First-principles data

At the DD-RSH-CAM level, a missing phosphorus atom (v_P) in ordered In₀.₇₅Ga₀.₂₅P [P4̄3m, no. 215] (remark: further charges may be stable) shows a transition level (3+/+) above Ev of 0.16 eV, a transition level (3+/+) below Ec of 1.46 eV, a transition level (+/-) above Ev of 1.18 eV and a transition level (+/-) below Ec of 0.44 eV.
According to PBEsol+SOC, cerium at the lutetium position (Ce_Lu) (site 2 of 2) in X1-LSO (1 out of 8) has a net spin magnetic moment per cell of 0.961 μ_B, a largest local spin magnetic moment μ_spin of 0.893 μ_B and a highest atom-resolved orbital moment mL in absolute value of 0.569 μ_B.